r2SCAN run on rhombohedral K3NaMgCl6 (R-3c) finished: magnetization M = 0.00 μB per atom
r2SCAN run on orthorhombic Fr3AuSn4 (Imm2) finished: magnetization M = 0.00 μB per atom
r2SCAN run on orthorhombic Ga2AlN3 (Cmc2_1) finished: magnetization M = 0.00 μB per atom
r2SCAN run on rhombohedral Li5Ir2GaSi2 (R-3m) finished: magnetization M = 0.00 μB per atom
r2SCAN+rVV10 run on LiVSe2 (P-3m1) (remark: the magnetic order is undecided) finished: magnetization M = 0.50 μB per atom
PBE run on hexagonal HoAl3C3 (P6_3/mmc) (remark: 4f moments left out) finished: magnetization M = 0.00 μB per atom
r2SCAN run on monoclinic LaICl (C2/m) (remark: the magnetic order is undecided) finished: magnetization M = 0.00 μB per atom
r2SCAN run on trigonal Li2ZrP2 (P-3m1) finished: magnetization M = 0.00 μB per atom